Simulation summary

Compound, Symmetry, Functional, Remark, Result
monoclinic PdNi, C2/m, MACE-MPA-0 (machine-learned potential), -, cell volume 106.3 Å³; number of formula units Z 4
tetragonal Eu₂SiSe₄, I4̄2d, r²SCAN+rVV10, -, cell volume (Z = 4) 876.4 Å³; volume per atom 31.30 Å³
HfSi, Fm-3m, MACE-MPA-0 (machine-learned potential), -, cell volume 152.0 Å³; number of atoms in the cell 8
trigonal CaCdNi₅Zn₅, P3m1, DFT (PBEsol), -, cell volume 171.2 Å³; number of atoms in the cell 12
monoclinic Sc₄Si₃Ge, Cm, r2SCAN meta-GGA, -, cell volume (16 atoms) 293.9 Å³
tetragonal Pt₄Co, I4/m, SevenNet-l3i5 (machine-learned potential), -, cell volume (10 atoms) 148.7 Å³; volume per atom 14.87 Å³
hexagonal BaNiP, P6₃/mmc, r²SCAN+rVV10, -, cell volume 130.3 Å³; number of formula units Z 2
cubic RuNi₃Si₈, Pm3̄m, GFN1-xTB (tight binding), -, cell volume (12 atoms) 181.9 Å³; volume per atom 15.15 Å³
cubic LiNb₂O₄, Fd3̄m, DFT (PBEsol), -, cell volume 614.3 Å³; number of atoms in the cell 56
orthorhombic Pb₂SiN₄, Imma, DFT (PBEsol), -, cell volume (28 atoms) 360.0 Å³; volume per atom 12.86 Å³
tetragonal BeP₂O₆, I4₁/a, r²SCAN+rVV10, -, cell volume 2019 Å³; number of atoms in the cell 144; volume per atom 14.02 Å³
wurtzite-stannite Cu₂CdGeS₄, Pmn2₁, r²SCAN+D3(BJ)-ATM, -, cell volume 312.7 Å³; number of atoms in the cell 16
NiAs-type ScTe, P63/mmc, r2SCAN meta-GGA, -, cell volume (4 atoms) 102.8 Å³
zinc-blende GaSb, F4̄3m, PET-OMat-S (machine-learned potential), -, cell volume 240.1 Å³; number of formula units Z 4
rhombohedral Y₂PtTe, R3̄m, SevenNet-0 (machine-learned potential), -, cell volume (hexagonal axes) 339.7 Å³; number of formula units Z 3
orthorhombic ErCo₅P₃, Pnma, r2SCAN meta-GGA, -, cell volume (Z = 4) 428.8 Å³
Na, Fm-3m, DFT (PBEsol), doubtful, cell volume 145.5 Å³; number of atoms in the cell 4
ThOS, P4/nmm, rev-vdW-DF2, -, cell volume (6 atoms) 106.3 Å³; volume per atom 17.71 Å³
monoclinic PtCu, C2/m, r2SCAN meta-GGA, -, cell volume (Z = 4) 109.2 Å³
monoclinic Li₂NiAlO₄, C2/m, DFT (PBEsol), -, cell volume (Z = 2) 130.5 Å³
cubic Li₃Ga, Fm3̄m, r2SCAN meta-GGA, -, cell volume (Z = 4) 255.3 Å³
monoclinic LaCuO₂, C2/m, HSE06 hybrid DFT, -, cell volume 144.8 Å³; number of atoms in the cell 8
hexagonal U₂N₃, -, PET-OMat-S (machine-learned potential), -, cell volume (Z = 1) 67.94 Å³
cubic Sr₂Sn, Fm3̄m, DFT (PBE), -, cell volume 519.1 Å³; number of atoms in the cell 12